Simulation summary

PuLi3Cl8 [R-3m] by r2SCAN+rVV10 -> formation enthalpy -1.9 eV atom⁻¹
Ga2Sb2Te5 [P-3m1] by rev-vdW-DF2 -> formation enthalpy -0.1 eV atom⁻¹
SnMn3Ca3O8 [R-3m] by HSE06 -> formation enthalpy -2.3 eV atom⁻¹
KNiAs [C2/m] by r2SCAN+rVV10 -> formation enthalpy -0.4 eV atom⁻¹